DFT results

Calculations on Al4Mg2B2O11 in #15 with TASK yield a computed Eg,dir^TASK − Eg,fund^TASK of 0.00 eV.